BaAl2ZrO6 in R-3, #148
functional: SevenNet-l3i5+D3(BJ) (machine-learned potential)
volume of the conventional unit cell (hexagonal axes, 30 atoms): 440.2 Å³
volume per atom: 14.67 Å³

Mn6SiGe2 in P-62m
functional: MACE-MPA-0 (machine-learned potential)
remark: doubtful: it relaxed to a cell whose proportions differ from the given one's by over 8%
volume of the conventional unit cell (9 atoms): 117.4 Å³

HfZrO4 in Pban
functional: PET-OMAD-S (machine-learned potential)
volume of the conventional unit cell (12 atoms): 131.7 Å³

YSO in Cmce
functional: SevenNet-l3i5 (machine-learned potential)
volume of the conventional unit cell: 404.5 Å³
number of atoms in the cell: 24

SrHfGe2O7 in C2, #5
functional: r2SCAN+rVV10
volume of the conventional unit cell: 300.1 Å³
number of atoms in the cell: 22

MgHf6N8 in Fm-3m, #225
functional: DFT-r2SCAN
volume of the conventional unit cell (60 atoms): 708.0 Å³

BaIn2 in P6/mmm
functional: DFT-r2SCAN
volume of the conventional unit cell: 108.8 Å³
number of formula units Z: 1

ordered Sr0.5Ca0.5SnO3 in Pmmn, #59
functional: DFT-HSE06
volume of the conventional unit cell: 253.6 Å³
number of atoms in the cell: 20

LiScSe2 in R-3m, #166
functional: LAK
volume of the conventional unit cell (hexagonal axes): 256.7 Å³
number of formula units Z: 3

LiSrLa3ZnSb2O12 in Pc, #7
functional: DFT-r2SCAN
volume of the conventional unit cell (Z = 2): 512.8 Å³
volume per atom: 12.82 Å³

Ta2CrRu in P4/mmm, #123
functional: BEEF-vdW
volume of the conventional unit cell: 61.69 Å³
number of atoms in the cell: 4

Cu8In6Sn6BiSb3 in Pm, #6
functional: DFT-PBEsol
volume of the conventional unit cell: 520.3 Å³
number of formula units Z: 1

ordered CdSe0.5Te0.5 in R3m, #160
functional: PBE+D3(BJ)
volume of the conventional unit cell (hexagonal axes): 374.9 Å³
number of atoms in the cell: 12

Hg2BiBr in R-3m, #166
functional: MACE-MPA-0 (machine-learned potential)
volume of the conventional unit cell (hexagonal axes, Z = 3): 369.0 Å³

GaAl3N4 in P-43m, #215
functional: DFT-PBEsol
volume of the conventional unit cell: 85.56 Å³
number of formula units Z: 1

EuYAl2O6 in Pmn2_1, #31
functional: DFT-r2SCAN
volume of the conventional unit cell: 205.8 Å³
number of atoms in the cell: 20

KTiVO5 in Pmn2_1, #31
functional: r2SCAN+rVV10
volume of the conventional unit cell (16 atoms): 222.1 Å³
volume per atom: 13.88 Å³

ordered HfSe0.5S2.5 in Pm, #6
functional: HSE06+D3
volume of the conventional unit cell (16 atoms): 319.4 Å³
volume per atom: 19.96 Å³

indium phosphide
functional: DFT-PBEsol
volume of the conventional unit cell (Z = 4): 206.8 Å³

TcSn15Ge32Si16 in P-4, #81
functional: DFT-r2SCAN
volume of the conventional unit cell (Z = 1): 1565 Å³

La4Ge3 in I-43d, #220
functional: DFT-r2SCAN
volume of the conventional unit cell (28 atoms): 830.2 Å³

K4AuI2Cl in P-1, #2
functional: PET-MAD-S 1.6 (machine-learned potential)
volume of the conventional unit cell: 626.4 Å³
number of formula units Z: 2
volume per atom: 39.15 Å³

ordered AlP0.5As0.5 in R3m, #160
functional: DFT (LDA)
volume of the conventional unit cell (hexagonal axes, 12 atoms): 254.4 Å³

TiTaPt2Al4 in Pmm2, #25
functional: EAM (force field)
volume of the conventional unit cell: 131.2 Å³
number of atoms in the cell: 8